We ran HSE06+D3 on CsNbB2O6 in Pmn2_1, orthorhombic and found that its unit cell volume is 287.4 Å³ and its number of formula units Z is 2. When Nb4Ta3Mo2 in P-3m1, trigonal is calculated with HSE06, the unit cell volume (9 atoms) is 155.2 Å³. When HfZrSn in P4/nmm, tetragonal is calculated with MACE-MPA-0 (machine-learned potential), the unit cell volume (Z = 2) is 136.5 Å³. We ran r²SCAN on PdAu2Sn3 in R-3c, rhombohedral and found that its unit cell volume (hexagonal axes, 36 atoms) is 785.9 Å³. When Al6AsP2Sb3 in Cm is calculated with PET-OMAD-S (machine-learned potential), the unit cell volume (Z = 2) is 598.5 Å³. We ran PBEsol on Rh2CdHg3 in Cmmm, orthorhombic and found that its unit cell volume is 209.4 Å³, its number of formula units Z is 2 and its volume per atom is 17.45 Å³. When L10 TiGa in P4/mmm is calculated with PBEsol, the unit cell volume is 30.24 Å³ and the number of atoms in the cell is 2. When Sn6Te3SeS4 in P1, triclinic is calculated with PET-OMat-S (machine-learned potential), the unit cell volume (14 atoms) is 419.8 Å³.